Computed values

laitakarite (Bi4Se3) by vdW-DF3-opt1 → volume of the unit cell (hexagonal axes, Z = 3) 629.6 Å³
monoclinic RbFeRu2O8 (C2/m, monoclinic) by r²SCAN+U → unit cell volume 390.0 Å³, number of formula units Z 2
monoclinic Rb2K2Se3S3 (Cm, monoclinic) by PBE+D3(BJ) → cell volume 595.3 Å³, number of formula units Z 2
monoclinic ordered Ga0.25Al0.5In0.25P0.25As0.75 (Pm, monoclinic) by AM05 → cell volume V (8 atoms) 187.8 Å³
hexagonal SmNb4S8 (P6_3/mmc, hexagonal) by DFT (r2SCAN) → conventional cell volume (Z = 2) 551.5 Å³
tetragonal ordered K0.5Rb0.5AgSe (P4mm, tetragonal) by r²SCAN+rVV10 → unit cell volume (6 atoms) 159.2 Å³
ZrNi4Ag (F-43m) by r²SCAN+SOC → unit-cell volume (Z = 4) 311.3 Å³
HgCdTe2 (P63mc) by DFT (r2SCAN) → conventional cell volume 282.2 Å³, number of formula units Z 2
monoclinic hafnium oxide (P2_1/c, monoclinic) by hybrid DFT (HSE06) → cell volume V (12 atoms) 138.7 Å³
tetragonal BaPbO2S (P4/mmm, tetragonal) by MACE-MPA-0 (machine-learned potential) → conventional cell volume 102.4 Å³, number of formula units Z 1
rhombohedral Ni2Po2Cl (R-3m, rhombohedral) by DFT (r2SCAN) → cell volume (hexagonal axes) 328.2 Å³, number of atoms in the cell 15
monoclinic Ca2ScAgS4 (P2/m, monoclinic) by DFT (r2SCAN) → unit cell volume 168.9 Å³, number of formula units Z 1, volume per atom 21.12 Å³